TaVS5 (P-1) by DFT (PBEsol) → formation energy per atom -0.8 eV/atom
CuNb2Sb3 (P-4m2) by r2SCAN-L → formation energy per atom -0.2 eV/atom
Ca3Cu3As2Sb (P-62m) by MACE-MPA-0 (machine-learned potential) → formation energy per atom -0.7 eV/atom
Fe3Al2Si4 (Cmcm) by r2SCAN-L → formation energy per atom -0.3 eV/atom
YNi3Au2 (P6/mmm) by r2SCAN meta-GGA → formation energy per atom -0.3 eV/atom
Ba4YMn3O12 (R-3m) by r2SCAN meta-GGA → formation energy per atom -2.8 eV/atom
K17Fe5O16 (Cm) by r2SCAN+U → formation energy per atom -1.6 eV/atom
cesium hexachlorotechnetate (Fm-3m) by r2SCAN meta-GGA → formation energy per atom -1.7 eV/atom
L12 Pd3Sn (Pm-3m) by DFT-LDA → formation energy per atom -0.5 eV/atom
Na4CdP2 (R-3m) by r2SCAN+rVV10 → formation energy per atom -0.4 eV/atom
Rb3Cd2F7 (I4/mmm) by r2SCAN meta-GGA → formation energy per atom -2.7 eV/atom
CrB-type VB (Cmcm) by revTPSS (remark: doubtful: it includes the strain energy of another functional's geometry) → formation energy per atom -0.9 eV/atom; vs lab value: formation enthalpy -33.1 kcal/mol (298 K)